Calculated properties

| Crystal | Symmetry | System | Functional | WF [eV] |
|---|---|---|---|---|
| NbTi₂C₃ | Pnma, orthorhombic | (203) surface | r²SCAN | 3.9 |
| CsCl-type LaCd | Pm-3m | (111) surface, ending in half a plane of Cd over La | r²SCAN | 3.0 |
| PdGd | Cmcm, orthorhombic | (112) surface | r²SCAN | 3.2 |
| LaPt5 | P6/mmm | (0001) surface, ending in 3 Pt over LaPt2 | r²SCAN | 5.5 |
| LuMn6AlGe5 | P-6m2 | (11-20) surface | r²SCAN | 3.9 |
| Ga₂Sc₆O | Fm3̄m, cubic | (111) surface, O termination above Sc₃Ga | r²SCAN | 3.8 |
| CuGeAsS | R3m | (10-11) surface, ending in half a plane of Cu over As | r²SCAN | 5.5 |
| Pt₃Ni | P4/mmm, tetragonal | (001) surface, Pt termination above Ni | r²SCAN | 5.5 |
| Ca3Ru2O7 | P2/c | (010) surface, ending in 2 O over 2 O and 2 Ca | r²SCAN | 4.2 |
| Al₂YSi₂ | P3̄m1, trigonal | (101̄1) surface | r²SCAN | 3.5 |
| LaNiSb | P63/mmc | (10-10) surface, ending in half a plane of La over NiSb | r²SCAN | 1.7 |
| B2 RuTi | Pm3̄m, cubic | (100) surface, Ru termination above Ti | r²SCAN | 3.8 |
| AlFe₂Mn₂WVSi | P4̄m2, tetragonal | (112) surface, NSP calculation | r²SCAN | 4.8 |
| YCaTeSe | R3m, rhombohedral | (112̄0) surface, d_slab = 4.2 Å | r²SCAN | 2.7 |
| Ga₄Ti₅ | P6₃/mcm, hexagonal | (101̄0) surface, Ti termination above Ti and Ga | r²SCAN | 3.9 |
| SnAlZn₂Ba | I4mm, tetragonal | (100) surface, d_slab = 11.5 Å | r²SCAN+D3(BJ)+SOC | 3.5 |